Calculations on Ru₅FeY₂B₂ (P4/mbm, #127) with DFT (r2SCAN) yield a N(E_F) of 0.72 per eV per atom.

Calculations on Zn₇AuCu₅ (Imm2, #44) with DFT (r2SCAN) yield a N(E_F) of 0.25 per eV per atom.

With r2SCAN+rVV10, we obtain for CaBa₂Te₂ (P4/mbm, #127) a N(E_F) of 0.14 per eV per atom.

Calculations on CaMgPtGa (C2/m) with DFT (r2SCAN) yield a N(E_F) of 0.48 per eV per atom.